Simulation summary

Within DFT (PBEsol), PbSnZn2Se4 in R3m is found to have a unit cell volume (hexagonal axes) of 540.5 Å³ and a number of atoms in the cell of 24. Within DFT (r2SCAN), monoclinic YScF6 in P21/m is found to have a unit cell volume of 916.8 Å³ and a number of atoms in the cell of 80.